r2SCAN gives B$_{2}$Pt$_{3}$(01$\bar{1}$2) [R$\bar{3}$c, rhombohedral] (outermost layer Pt, subsurface B) a workfunction of 5.28 eV.